At the PBE level, Ho2Ni2In in P4/mbm shows a unit cell volume of 197.1 Å³ and a number of atoms in the cell of 10.
At the PBEsol level, the Sr-Ni-Pd-In compound Sr4Ni3PdIn4 in Pm, No. 6 shows a unit cell volume of 274.8 Å³ and a number of atoms in the cell of 12.